Computed values

formula, symmetry, system, method, remark, maximum PF/τ at 300 K [×10¹⁰ W/(m K² s)], maximum PF/τ at 600 K [×10¹⁰ W/(m K² s)], maximum PF/τ at 900 K [×10¹⁰ W/(m K² s)]
monoclinic LaY7O12, C2/c, holes, r2SCAN + SOC, "The holes are so heavy that they may hop rather than move in bands, which the calculation assumes", 12, 15, 16
monoclinic tantalum pentoxide, Cm, conduction electrons, HSE06 + SOC, -, 8.4, 12, 13